Computed values

We ran r2SCAN+DMFT at 600 K with no U on the anions and a fixed double counting, paramagnetic, at long wavelengths on NiV2O5 [No. 63] (double counting: fixed, bands: r2scan, kelvin: 600, wavelength: 633) and found that its long-wave refractive index by DMFT is 3.00. We ran r2SCAN on TaP [P-6m2] and found that its volume is 15.8 Å³ per atom. When Y3ZrRh4 [No. 123] is calculated with PBEsol, the density of states within about 0.4 eV of the Fermi level is 0.564 states/eV per atom. When a neutral aluminum antisite on the indium site in ordered ZrIn0.5Al0.5 [No. 123] (relative to the pure elements, supercell of 32 atoms) is calculated with HSE06 (remark: doubtful: it includes the strain energy of another functional's geometry), the formation energy is 0.04 eV. When NbWO4 [I41md] is calculated with r2SCAN+U, the density is 7.85 g/cm³ and the energy above competing phases is 53 meV/atom. When Sc2Ti3Sn4 [No. 14] is calculated with r2SCAN, the states at the Fermi level is 0.51 per eV per atom. We ran r2SCAN on AlTi3N4 [No. 221] and found that its magnetic moment is 0.00 μB per atom. When (NH4)4HgBr6 [No. 128] is calculated with r2SCAN+rVV10, the bulk modulus is 18 GPa. We ran r2SCAN on MnPt6Al [No. 123] (remark: metallic, and in good metals electrons carry most of the heat) and found that its bulk over shear modulus is 2.73, its longitudinal sound speed is 4.48 km/s, its transverse sound speed is 2.22 km/s, its mean sound speed is 2.49 km/s, its Debye temperature is 302 K and its minimum lattice thermal conductivity is 0.82 W/(m K). When KCuGaF6 [Pnma] is calculated with r2SCAN+U, the energy above hull is 0.0 meV/atom and the density is 3.96 g/cm³. We ran r2SCAN on MgMnPdAu [No. 216] and found that its formation energy is -0.53 eV per atom. When Ca2AcSbO6 [No. 7] is calculated with HSE06, the calculated least direct gap is 5.73 eV, the calculated band gap with spin-orbit coupling is 5.47 eV and the calculated least direct gap with spin-orbit coupling is 5.69 eV.